DFT results

At the r2SCAN+rVV10 level, TiP₂O₇ [Pc] shows a unit cell volume of 1053 Å³ and a number of formula units Z of 8. According to rVV10, La4TeSe3S2 [Pm] has a unit cell volume (10 atoms) of 331.6 Å³ and a volume per atom of 33.16 Å³. According to vdW-DF3-opt2, TlOCl [Pmmn] has a cell volume (Z = 2) of 127.5 Å³. At the DFT (r2SCAN) level, Ru₂Ir₃Be [P4/mmm] shows a unit cell volume (6 atoms) of 76.98 Å³.